First-principles data

With r2SCAN+rVV10, we obtain for Ba8AgP5 [P21/m] a volume of 36.6 Å³/atom.
Calculations on Cs4Pt3S5 [R-3c] with r2SCAN meta-GGA yield a volume of 30.8 Å³/atom.
With r2SCAN meta-GGA, we obtain for a configurationally random alloy of Co0.25Sc0.75Pt3 [Pm-3m] a volume of 15.5 Å³/atom.
Calculations on MgSc2SnO6 [R3] with rigid-ion Morse (force field) yield a volume of 11.6 Å³/atom.
Calculations on Cs2F6Mn [Fm-3m] with r2SCAN+U yield a volume of 19.9 Å³/atom.
Calculations on Cd4Mg2SSe4Te [C2/m] (-0.75% biaxial strain in the (001) plane) with DFT (PBEsol) yield a volume of 21.9 Å³/atom.
With r2SCAN meta-GGA, we obtain for BeHg3S2Se2 [Fmm2] (-1% biaxial strain in the (001) plane) a volume of 23.9 Å³/atom.
With r2SCAN+rVV10, we obtain for AgInTe4Zn2 [I-4] a volume of 30.7 Å³/atom.
With r2SCAN meta-GGA, we obtain for CaF6Ru [R-3] a volume of 15.0 Å³/atom.
With PET-OMAD-S+D3(BJ) (machine-learned potential), we obtain for HNaSe [P4/nmm] a volume of 18.9 Å³/atom.
Calculations on C10H10N2O4 [P21/c] with r2SCAN+rVV10 yield a volume of 9.8 Å³/atom.
With r2SCAN meta-GGA, we obtain for Ga3O6Y [I41/acd] a volume of 11.3 Å³/atom.